Formula	Space group	Functional	Result
orthorhombic Nb₂WTaO₈	Pmmm, #47	GGA-PBEsol	unit cell volume 138.0 Å³; number of atoms in the cell 12
rhombohedral rubidium hexafluorobromate	R-3m, #166	r²SCAN	unit cell volume (hexagonal axes) 395.1 Å³; number of atoms in the cell 24
Hf2Cu6C	Fm-3m	PET-OMat-S (machine-learned potential)	unit cell volume 481.6 Å³; number of formula units Z 4
monoclinic Cu₂In₂SO₃	Cm, #8	optPBE-vdW	unit cell volume 248.2 Å³; number of atoms in the cell 16
trigonal Cu₂CoCrO₄	P-3m1, #164	r2SCAN+U	unit cell volume 82.56 Å³; number of atoms in the cell 8
luzonite-type In₃GaAs₄	P-43m, #215	HSE	unit cell volume 215.9 Å³; number of formula units Z 1
CsCl-type MgRh	Pm-3m	BLYP	unit cell volume 31.78 Å³; number of formula units Z 1
LaCo4B4	P42/n	r²SCAN	unit cell volume (Z = 2) 189.4 Å³
trigonal HfSiC₂	P3m1, #156	GGA-PBE	unit cell volume 53.54 Å³; number of formula units Z 1
orthorhombic Ti₄BN₂	Cmcm, #63	r²SCAN	unit cell volume (Z = 4) 307.4 Å³; volume per atom 10.98 Å³
trigonal Ba₂NiPdO₆	P-3m1, #164	r2SCAN+rVV10	unit cell volume 138.3 Å³; number of atoms in the cell 10
hexagonal Ti₆GaSi	P-6m2, #187	LDA	unit cell volume (Z = 1) 119.3 Å³
AgCu2Sn2	P-6m2	r2SCAN+rVV10	unit cell volume (Z = 1) 95.60 Å³; volume per atom 19.12 Å³
rhombohedral LaInSe₂	R-3m, #166	HSE	unit cell volume (hexagonal axes, 12 atoms) 383.2 Å³; volume per atom 31.93 Å³
hexagonal Ti₇Ni₃	P6₃mc, #186	r²SCAN	unit cell volume 310.8 Å³; number of atoms in the cell 20
orthorhombic Y₂ScInAlN₅	Imm2, #44	SevenNet-l3i5 (machine-learned potential)	unit cell volume 254.0 Å³; number of formula units Z 2